r2SCAN gives Nb6Si (space group C2/m, monoclinic) a volume of the unit cell of 493.4 Å³ and a number of atoms in the cell of 28.
PBEsol gives IIn4La3 (space group I4/mcm, tetragonal) a volume of the unit cell of 912.4 Å³ and a number of formula units Z of 4.
r2SCAN gives Ag2Cs3KSb2 (space group Pm, monoclinic) a volume of the unit cell (8 atoms) of 324.6 Å³.
MACE-MPA-0 (machine-learned potential) predicts that PtPdGeSi (space group Pmn21) has a volume of the unit cell of 126.3 Å³ and a number of formula units Z of 2.
PBE predicts that CuNiZr (space group P-62m, hexagonal) has a volume of the unit cell of 136.1 Å³ and a number of atoms in the cell of 9.
PET-OMat-S+D3(BJ) (machine-learned potential) predicts that Ga2SeTe (space group P-3m1, trigonal) has a volume of the unit cell of 218.0 Å³ and a number of formula units Z of 2.
r2SCAN gives Os4ScSi2 (space group P42/mnm, tetragonal) a volume of the unit cell (Z = 2) of 211.1 Å³ and a volume per atom of 15.08 Å³.
PBEsol gives Br4HgPbTl2 (space group C2/m, monoclinic) a volume of the unit cell (Z = 2) of 518.2 Å³.
PBE+D4 predicts that rhombohedral arsenic has a volume of the unit cell (hexagonal axes, 6 atoms) of 125.3 Å³.
PBEsol gives Ag3BiSe4 (space group C2/m, monoclinic) a volume of the unit cell (16 atoms) of 355.2 Å³ and a volume per atom of 22.20 Å³.
PBEsol gives Pt4Cu3 (space group R3) a volume of the unit cell (hexagonal axes) of 285.9 Å³ and a number of atoms in the cell of 21.
LAK predicts that YHf2N3 (space group I4/mmm) has a volume of the unit cell of 152.1 Å³ and a number of formula units Z of 2.